{"compound": "Ca5AlSi2", "space_group": "I4/mcm", "method": "r²SCAN", "unit cell volume (32 atoms) [Å³]": 911.0}